- rutile SnO2 (space group P42/mnm): r2SCAN+SOC unit cell volume (6 atoms) 72.50 Å³
- tetragonal Y5SnTe4 (space group I4/m): r2SCAN+rVV10 unit cell volume (Z = 2) 584.6 Å³
- ilmenite-type NiMnO3: r2SCAN+U unit-cell volume (hexagonal axes, 30 atoms) 284.1 Å³, volume per atom 9.470 Å³
- rhombohedral Al7Si2P7 (space group R3m): r2SCAN volume of the conventional unit cell (hexagonal axes) 988.8 Å³, number of atoms in the cell 48
- Cr2Co4P3 (space group P-6): r2SCAN volume of the unit cell 301.9 Å³, number of formula units Z 3
- ZnIn4P4Se (space group R3m): PBEsol volume of the conventional unit cell (hexagonal axes, 30 atoms) 746.9 Å³
- rhombohedral BaAg2Zn (space group R-3m): PBEsol cell volume (hexagonal axes, 12 atoms) 303.7 Å³
- Cu2Pd8Pt (space group C2/m): r2SCAN conventional cell volume (Z = 2) 317.4 Å³, volume per atom 14.43 Å³